DFT results

Q: What does DFT (r2SCAN) give for N6 Ta5 (space group P63/mcm) (along: 1 0 0)?
A: The ideal tensile strength is 44.5 GPa and the tensile strain at the peak stress is 16 %.